First-principles data

With DFT (r2SCAN), we obtain for CuScHfSe4 (space group Imma) a convex hull distance ΔE$_{hull}$ of 0.0 meV/atom, a cohesive energy of 4.90 eV per atom, a D(E$_F$) of 0.007 per eV per atom, a bare Sommerfeld coefficient of 0.119 mJ/(mol K²), a calculated density of 6.19 g/cc and a ΔE$_f$ with SOC of -1.412 eV per atom.
Calculations on LaMg$_{11}$Cu (space group C2/m) with DFT (r2SCAN) yield a convex hull distance ΔE$_{hull}$ of 19 meV/atom, a cohesive energy of 2.12 eV per atom, a D(E$_F$) of 0.38 per eV per atom, a bare Sommerfeld coefficient of 11.7 mJ/(mol K²) and a calculated density of 2.64 g/cc.
Calculations on ordered Ba$_{0.5}$Ca$_{0.5}$AuIn (space group P$\bar{3}$m1) with DFT (r2SCAN) yield a convex hull distance ΔE$_{hull}$ of 24 meV/atom, a cohesive energy of 3.35 eV per atom, a D(E$_F$) of 0.79 per eV per atom, a bare Sommerfeld coefficient of 5.61 mJ/(mol K²), a calculated density of 8.05 g/cc and a ΔE$_f$ with SOC of -0.741 eV per atom.
With DFT (r2SCAN), we obtain for Mn$_2$Pd$_5$Ga (space group Pbam) a convex hull distance ΔE$_{hull}$ of 0.0 meV/atom, a cohesive energy of 4.30 eV per atom, a D(E$_F$) of 0.23 per eV per atom, a bare Sommerfeld coefficient of 4.40 mJ/(mol K²) and a calculated density of 10.04 g/cc.
Calculations on TiNbB$_2$ (space group Amm2) with DFT (r2SCAN) yield a convex hull distance ΔE$_{hull}$ of 0.0 meV/atom, a cohesive energy of 6.75 eV per atom, a D(E$_F$) of 0.40 per eV per atom, a bare Sommerfeld coefficient of 3.76 mJ/(mol K²) and a calculated density of 6.13 g/cc.
With DFT (r2SCAN), we obtain for ScNbPd$_6$ (space group P4/mmm) a convex hull distance ΔE$_{hull}$ of 12 meV/atom, a cohesive energy of 5.04 eV per atom, a D(E$_F$) of 0.25 per eV per atom, a bare Sommerfeld coefficient of 4.72 mJ/(mol K²) and a calculated density of 10.44 g/cc.
With DFT (r2SCAN), we obtain for Ba4Au3S (space group Pm) a convex hull distance ΔE$_{hull}$ of 94 meV/atom, a cohesive energy of 3.78 eV per atom, a D(E$_F$) of 0.35 per eV per atom, a bare Sommerfeld coefficient of 6.56 mJ/(mol K²), a calculated density of 7.10 g/cc and a ΔE$_f$ with SOC of -1.097 eV per atom.
Calculations on Cu$_2$AlGeTe$_4$ (space group I$\bar{4}$2m) with r²SCAN+rVV10 yield a convex hull distance ΔE$_{hull}$ of 71 meV/atom, a cohesive energy of 3.44 eV per atom, a D(E$_F$) of 0.33 per eV per atom, a bare Sommerfeld coefficient of 6.24 mJ/(mol K²), a calculated density of 5.49 g/cc and a ΔE$_f$ with SOC of -0.170 eV per atom.